Simulation summary

Task: estimate the DFT-r2SCAN result for AgAu3La6 (space group P21/m).
Answer: E_above_hull 38 meV atom⁻¹, crystal binding energy relative to isolated atoms 4.25 eV per atom, electronic density of states at the Fermi level N(EF) 0.83 per eV per atom, bare linear specific-heat coefficient γb 19.7 mJ/(mol K²), mass density 8.59 g/cm³ and energy of formation including the spin-orbit interaction -0.594 eV per atom

Task: estimate the DFT-r2SCAN result for Sc6P2Te3Se (space group C2/m).
Answer: E_above_hull 27 meV atom⁻¹, crystal binding energy relative to isolated atoms 4.94 eV per atom, electronic density of states at the Fermi level N(EF) 0.40 per eV per atom, bare linear specific-heat coefficient γb 11.3 mJ/(mol K²), mass density 4.94 g/cm³ and energy of formation including the spin-orbit interaction -1.582 eV per atom

Task: estimate the DFT-r2SCAN result for AgAu3Mg4Sr2 (space group P-4m2).
Answer: E_above_hull 46 meV atom⁻¹, crystal binding energy relative to isolated atoms 2.88 eV per atom, electronic density of states at the Fermi level N(EF) 0.47 per eV per atom, bare linear specific-heat coefficient γb 11.0 mJ/(mol K²), mass density 6.70 g/cm³ and energy of formation including the spin-orbit interaction -0.530 eV per atom

Task: estimate the DFT-r2SCAN result for AlGa3Y2Zn4 (space group P-4m2).
Answer: E_above_hull 8 meV atom⁻¹, crystal binding energy relative to isolated atoms 3.13 eV per atom, electronic density of states at the Fermi level N(EF) 0.23 per eV per atom, bare linear specific-heat coefficient γb 5.5 mJ/(mol K²) and mass density 6.26 g/cm³

Task: estimate the r2SCAN+rVV10 result for Cs3La2PaS6 (space group C2/m).
Answer: E_above_hull 22 meV atom⁻¹, crystal binding energy relative to isolated atoms 5.03 eV per atom, electronic density of states at the Fermi level N(EF) 0.55 per eV per atom, bare linear specific-heat coefficient γb 15.7 mJ/(mol K²), mass density 4.89 g/cm³ and energy of formation including the spin-orbit interaction -2.025 eV per atom

Task: estimate the DFT-r2SCAN result for Cu5Ga4 (space group P-1).
Answer: E_above_hull 96 meV atom⁻¹, crystal binding energy relative to isolated atoms 3.45 eV per atom, electronic density of states at the Fermi level N(EF) 0.28 per eV per atom, bare linear specific-heat coefficient γb 5.85 mJ/(mol K²) and mass density 8.41 g/cm³

Q: What does DFT-r2SCAN give for Al2Ga9In3 (space group Immm)?
A: The E_above_hull is 81 meV atom⁻¹, the crystal binding energy relative to isolated atoms is 2.77 eV per atom, the electronic density of states at the Fermi level N(EF) is 0.33 per eV per atom, the bare linear specific-heat coefficient γb is 10.8 mJ/(mol K²) and the mass density is 6.17 g/cm³.

Q: What does DFT-r2SCAN give for CoTaTi (space group Fmmm)?
A: The E_above_hull is 109 meV atom⁻¹, the crystal binding energy relative to isolated atoms is 5.95 eV per atom, the electronic density of states at the Fermi level N(EF) is 0.88 per eV per atom, the bare linear specific-heat coefficient γb is 6.21 mJ/(mol K²), the mass density is 10.65 g/cm³ and the energy of formation including the spin-orbit interaction is -0.171 eV per atom.